{"formula": "Cu2MgSiS3Te", "sg": "Cm, #8", "xc": "GGA-PBEsol", "cell volume [Å³]": 322.3, "number of atoms in the cell": 16, "volume per atom [Å³]": 20.15}
{"formula": "TlGaSeTe", "sg": "R3m, #160", "xc": "PBE+D3(BJ)", "cell volume (hexagonal axes) [Å³]": 355.6, "number of atoms in the cell": 12}
{"formula": "SiC", "sg": "Ama2, #40", "xc": "PET-OMAD-S (machine-learned potential)", "cell volume (Z = 8) [Å³]": 176.4, "volume per atom [Å³]": 11.03}
{"formula": "Ba3Ga3NbSi2O14", "sg": "P321", "xc": "GGA-PBEsol", "cell volume [Å³]": 324.3, "number of formula units Z": 1}
{"formula": "In2GaNSb2", "sg": "P3m1, #156", "xc": "MACE-MPA-0 (machine-learned potential)", "cell volume (Z = 1) [Å³]": 160.3}
{"formula": "TaNb3P4", "sg": "C2/m, #12", "xc": "r2SCAN meta-GGA", "cell volume [Å³]": 261.1, "number of formula units Z": 2}
{"formula": "Ti2ZrC", "sg": "P63/mmc, #194", "xc": "r²SCAN+SOC", "cell volume [Å³]": 125.0, "number of formula units Z": 2, "volume per atom [Å³]": 15.62}
{"formula": "In8Sn3", "sg": "C2/m, #12", "xc": "GGA-PBEsol", "cell volume (Z = 2) [Å³]": 561.3, "volume per atom [Å³]": 25.51}
{"formula": "SrTa2O6", "sg": "Pbam, #55", "xc": "HISS", "cell volume [Å³]": 238.4, "number of formula units Z": 2}
{"formula": "NaHF2", "sg": "R-3m, #166", "xc": "optB86b-vdW", "cell volume (hexagonal axes, Z = 3) [Å³]": 142.5}
{"formula": "Cu2O2(SeO4)", "sg": "C2, #5", "xc": "r²SCAN+rVV10", "cell volume [Å³]": 197.8, "number of formula units Z": 2}
{"formula": "PdAsSe", "sg": "P213", "xc": "r2SCAN meta-GGA", "cell volume (Z = 4) [Å³]": 231.8}
{"formula": "MgGePAs", "sg": "R3m, #160", "xc": "r2SCAN meta-GGA", "cell volume (hexagonal axes, Z = 3) [Å³]": 286.9}
{"formula": "PdS", "sg": "Fm-3m, #225", "xc": "GGA-PBE", "cell volume (Z = 4) [Å³]": 129.0, "volume per atom [Å³]": 16.12}
{"formula": "TiHf2TaO8", "sg": "Pmmm, #47", "xc": "DFT-LDA", "cell volume [Å³]": 138.1, "number of atoms in the cell": 12}
{"formula": "Ba2PdH4", "sg": "I4/mmm, #139", "xc": "SCAN", "cell volume (Z = 2) [Å³]": 247.0}